Simulation summary

Crystal & Symmetry & Functional & Unit cell volume (hexagonal axes, 24 atoms) [Å³] \\
\hline
YFe2NiGa4 & R-3m, No. 166 & DFT (r2SCAN) & 378.3 \\